- a-Ge41Sb25Se34: r2SCAN+rVV10 (remark: a learned potential made the glass; this method failed its lab check; its conductivities tend to be low) harmonic (Allen-Feldman) thermal conductivity at 600 K 0.181 W/m-K